* monoclinic InLaF$_{6}$ (#11): r²SCAN volume of the conventional unit cell 235.7 Å³, number of formula units Z 2, volume per atom 14.73 Å³